When tetragonal PtVO4 [I41md] is calculated with r²SCAN, the unit cell volume (24 atoms) is 248.4 Å³. When MgZn3O4 [R3m] is calculated with SevenNet-0 (machine-learned potential), the unit cell volume (hexagonal axes) is 297.2 Å³, the number of formula units Z is 3 and the volume per atom is 12.38 Å³. We ran r²SCAN on orthorhombic HfTaAl2 [Cmmm] and found that its unit cell volume is 139.9 Å³, its number of formula units Z is 2 and its volume per atom is 17.48 Å³. We ran PET-MAD-S 1.6 (machine-learned potential) on cubic Si7Ge [P-43m] and found that its unit cell volume is 163.7 Å³, its number of formula units Z is 1 and its volume per atom is 20.46 Å³. When rhombohedral Ga5AlP2As4 [R3] is calculated with LDA, the unit cell volume (hexagonal axes) is 775.3 Å³ and the number of atoms in the cell is 36. When BaTaP2 [R-3m] is calculated with r2SCAN+SOC, the unit cell volume (hexagonal axes) is 268.7 Å³ and the number of atoms in the cell is 12. When tetragonal AuCu3 [P4/nmm] is calculated with r²SCAN, the unit cell volume is 104.4 Å³ and the number of formula units Z is 2. When trigonal La2PBr2 [P-3m1] is calculated with optB86b-vdW, the unit cell volume is 155.8 Å³ and the number of formula units Z is 1.